Compound & Method & Electron barrier from the first layer into the second layer [eV] & Hole barrier from the first layer into the second layer [eV] & Computed band gap of the first layer [eV] & Computed band gap of the second layer [eV] \\
\hline
AlP/In0.125Al0.5625Ga0.3125As0.5P0.5 heterojunction, strained to GaAs (001) & HSE06 + spin-orbit coupling & 0.467 & -0.392 & 1.886 & 1.961 \\
AlxGa1−xSb (x = 0.5)/In0.6875Al0.3125As0.8125Sb0.1875 heterojunction, strained to In0.9375Al0.0625As (110) & HSE06 + spin-orbit coupling & -0.864 & 0.468 & 1.08 & 0.682 \\